Calculated properties

## BeMg₃Te₄ [P4̄3m, no. 215]
DFT (r2SCAN) results
unit-cell volume: 246.0 Å³
number of formula units Z: 1

## Ba₂O₆PbPt₂Sr [Cm, no. 8]
SevenNet-l3i5 (machine-learned potential) results
unit-cell volume: 413.8 Å³
number of atoms in the cell: 24
volume per atom: 17.24 Å³

## PbUO4 [C2/c]
DFT (r2SCAN) results
unit-cell volume: 388.3 Å³
number of formula units Z: 4

## N₃Ta₂V [Cm, no. 8]
r2SCAN+SOC results
unit cell volume (Z = 2): 121.0 Å³